Calculated properties

[optPBE-vdW] Pd8Ga (I4/mmm): volume of the unit cell = 276.1 Å³, number of atoms in the cell = 18
[PET-MAD-S 1.6+D3(BJ) (machine-learned potential)] Al4GeO8 (C2/m): volume of the unit cell (26 atoms) = 255.1 Å³, volume per atom = 9.813 Å³